Calculated properties

Compound & Space group & Method & L* (CIELAB colour) & a* & CIELAB b* & Chroma C* \\
\hline
Sn$_2$RhNiBa & I$\bar{4}$m2 & r²SCAN & 73 & -1 & 5 & 5 \\
Al$_4$Pt$_3$Rh & R3 & r²SCAN & 75 & 1 & 8 & 8 \\